DFT results

## Dy5Ru19P12 in P-62m
DFT-r2SCAN results
formation energy: -0.9 eV per atom

## Nb4SnB3 in P63/mmc
DFT-r2SCAN results
states at the Fermi level per eV per atom of its element (Nb 4d): 0.37
states at the Fermi level per eV per atom of its element (Sn 5s): 0.006
states at the Fermi level per eV per atom of its element (Sn 5p): 0.087
states at the Fermi level per eV per atom of its element (B 2p): 0.058

## Al7MnF24 in P-1, triclinic
r²SCAN0 results
formation energy: -3.9 eV per atom

## stannic oxide in Pnma, orthorhombic, fixed TiO2 cell
mBJ results
calculated band gap: 4.2 eV
measured: unstrained SnO2 (P42/mnm): band gap = 3.62 eV (300 K)

## anti-Ruddlesden-Popper Ca4Sb2O in I4/mmm, tetragonal, Fe at the Ca position (Fe_Ca), growth environment most conducive to this defect, lattice site 4c (0, 0.5, 0)
r²SCAN+rVV10 with HSE06 band edges results
formation energy with Fermi level at valence band top (charge +1): 1.45 eV
formation energy with Fermi level at valence band top (charge 0): 1.33 eV
formation energy with Fermi level at valence band top (charge -1): 2.57 eV

## hexagonal antiperovskite Ba3SbN
r²SCAN+SOC results
valence split off energy: 0.44 eV
valence spin splitting: 0.00 meV
valence spin splitting coefficient α: 0.00 eV Å
conduction spin splitting: 0.00 meV
conduction spin splitting coefficient α: 0.00 eV Å

## KSm(SO4)2·H2O in P21/c, monoclinic, (100)-oriented surface, O (out of OH) termination above O (out of SO), S (out of SO), O, H (out of OH) and O, from the bulk band edges
DFT-HSE06 results
remark: 4f levels left out
surface electron affinity: 2.3 eV

## PbSrSiO4 in P212121, orthorhombic
DFT-r2SCAN results
elastic constant (C44): 46.1 GPa
elastic constant (C55): 48.1 GPa
elastic constant (C66): 40.2 GPa

## ScAgTe2 in R-3m, rhombohedral
r²SCAN shifted to the HSE06 gap+SOC results
calculated onset above band gap: 0.74 eV
onset of direct absorption at 10 per μm: 1.98 eV
direct absorption at 589 nm: 18 per μm
efficiency of an ideal solar cell 0.5 μm thick by direct absorption: 12.3 %

## MgK6O4 in P63mc, hexagonal
DFT-r2SCAN results
remark: signs depend on the cell's orientation
piezoelectric strain coefficient (d15): -1.5 pC/N
piezoelectric strain coefficient (d31): 1.7 pC/N
piezoelectric strain coefficient (d33): -3.7 pC/N

## CaRb3Ge2Cl9 in P-3m1, trigonal
r²SCAN+SOC results
valence spin splitting: 0.00 meV
valence spin splitting coefficient α: 0.00 eV Å
conduction split off energy: 0.19 eV
conduction spin splitting: 0.00 meV
conduction spin splitting coefficient α: 0.00 eV Å

## GaIrSc2 in P4/mmm, tetragonal
DFT-r2SCAN results
states at the Fermi level: 0.40 per eV per atom

## Ba2Ni2In3 in C2/m
DFT-r2SCAN results
bulk modulus: 49 GPa

## Ba4Mg3Al in P4/mmm
DFT-r2SCAN results
plasma frequency: 3.19 eV
rms Fermi velocity: 4.46 ×10⁵ m/s
resistivity times mean free path: 22.3 ×10⁻¹⁶ Ω m²
lowest plasma frequency: 2.56 eV
highest plasma frequency: 3.46 eV
resistivity times mean free path along best axis: 19.1 ×10⁻¹⁶ Ω m²

## a-C-H (16 at.% H, balance C, 2.665 g/cc)
r²SCAN+rVV10 results
remark: a learned potential made the glass; the glass is under strong stress
Cahill-Pohl minimum thermal conductivity at 300 K: 1.9 W/(m K)
Cahill-Pohl minimum thermal conductivity at high temperature: 4.9 W/(m K)
longitudinal speed of sound: 14.0 km/s
transverse speed of sound: 8.17 km/s

## Ti4N3 in Cmmm
DFT-r2SCAN results
vibrational free energy (50 K): 72 meV/atom
vibrational free energy (100 K): 72 meV/atom
vibrational free energy (200 K): 66 meV/atom
vibrational free energy (298 K): 54 meV/atom
vibrational free energy (600 K): -19 meV/atom
vibrational free energy (1000 K): -171 meV/atom